* Ba5Pt2Au2 (Cmce): r²SCAN Drude plasma frequency 1.57 eV, root-mean-square Fermi velocity 2.73 ×10⁵ m/s, bulk resistivity × electron mean free path 58.7 ×10⁻¹⁶ Ω m², lowest plasma frequency ωp 1.34 eV, plasma frequency along the direction where it is highest 1.69 eV, resistivity × MFP along the best axis 52.3 ×10⁻¹⁶ Ω m²
* Ir5TaTi6 (Cmmm, No. 65): r²SCAN Drude plasma frequency 4.10 eV, root-mean-square Fermi velocity 4.63 ×10⁵ m/s, bulk resistivity × electron mean free path 14.1 ×10⁻¹⁶ Ω m², lowest plasma frequency ωp 3.21 eV, plasma frequency along the direction where it is highest 5.39 eV, resistivity × MFP along the best axis 8.12 ×10⁻¹⁶ Ω m²
* IrMnLaSi2 (I-4m2, No. 119): r²SCAN Drude plasma frequency 2.15 eV, root-mean-square Fermi velocity 3.00 ×10⁵ m/s, bulk resistivity × electron mean free path 34.1 ×10⁻¹⁶ Ω m², lowest plasma frequency ωp 2.09 eV, plasma frequency along the direction where it is highest 2.19 eV, resistivity × MFP along the best axis 33.0 ×10⁻¹⁶ Ω m²